Calculations on SrPt2InSb (space group P21/m) with r2SCAN yield a DOS at EF of 0.50 per eV per atom. Calculations on C8H9F8N4NiSb (space group P4/nmm, tetragonal) with r2SCAN+rVV10 yield an E_f of -0.85 eV/atom. Calculations on YMg6Zr intermetallic (space group P4/mmm, tetragonal) with r2SCAN yield a G-modulus of 28.2 GPa, a modulus of elasticity of 70.7 GPa, a Poisson ratio of 0.25, a mass per unit volume of 2.86 g cm⁻³, a bulk modulus −V(∂P/∂V) of 48.1 GPa and a universal anisotropy index A^U of 2.4. Calculations on the magnesium molybdenum bromide MgMoBr6 (space group R-3, rhombohedral) with LDA yield an average DOS within approximately ±0.2 eV of the Fermi level of 0.486 states/eV per atom, a spin polarisation in the vicinity of the Fermi level of 99.91 % and a max. atomic spin moment ms of 1.544 μB. Calculations on Fe2Ba2OS2F2 (space group I4/mmm, tetragonal) with r2SCAN yield a G-modulus of 39.1 GPa, a modulus of elasticity of 99.9 GPa, a Poisson ratio of 0.28, a mass per unit volume of 5.17 g cm⁻³, a bulk modulus −V(∂P/∂V) of 73.5 GPa and a universal anisotropy index A^U of 0.22. With r2SCAN with spin–orbit coupling, we obtain for ordered Hg0.5Zn0.5S (space group I-42d, tetragonal) (remark: The undoped crystal's own electrons and holes change the coefficient by 10 μV/K or more up to 10¹⁸ per cm³ at 900 K, and the second set's often at heavier doping and lower temperature too. Those values hang on the gap, and on giving electrons and holes the same relaxation time. r2SCAN usually makes a gap too narrow. HSE06 gives these bands a gap of 1.62 eV) an intrinsic a-axis thermopower at 600 K of -575 μV K⁻¹, an intrinsic a-axis thermopower at 900 K of -363 μV K⁻¹, an intrinsic Seebeck coefficient along the c axis at 600 K of -561 μV K⁻¹ and an intrinsic Seebeck coefficient along the c axis at 900 K of -352 μV K⁻¹. With r2SCAN, we obtain for Zr2ON2 (space group I4/mmm, tetragonal) (T/K = 300) a median mean free path of heat-carrying phonons of 120 nm, a median phonon group velocity (heat-carrying modes) of 4.1 km s⁻¹ and a median relaxation time of heat-carrying phonons of 27 ps. Calculations on Ti5TaC6 (space group C2/m) with r2SCAN yield a dν/dP of the highest-wavenumber mode of 3.2 cm-1/GPa, a −∂ln ν/∂ln V for the topmost phonon mode of 1.14, a minimum Grüneisen coefficient of vibrational modes with wavenumbers of at least 50 cm-1 of 1.14 and a bulk modulus B of 275 GPa. Calculations on the hafnium gallium tin nitride Hf4GaSnN2 (space group P-6m2, hexagonal) with SCAN+rVV10 yield an average DOS within approximately ±0.2 eV of the Fermi level of 0.380 states/eV per atom. With r2SCAN, we obtain for Mg2Rh5SiP2 (space group P4/mbm) a DOS at EF of 0.30 per eV per atom. With r2SCAN with HSE06 band edges, we obtain for B_{i} in B2O3-II (remark: further charges may be stable) a zero-phonon line for electron capture in charge state +2 of 6.00 eV, a dFC (electron capture, initial charge state +2) of 2.85 eV, an emission peak energy for radiative electron capture in charge state +2 of 3.16 eV and a full width at half maximum of the emission band at 300 K for electron capture at charge +2 of 1.06 eV. With HSE06, we obtain for H_{i} in zinc-blende GaAs a transition level (+/-) above Ev of 0.91 eV and a transition level (+/-) below Ec of 0.44 eV.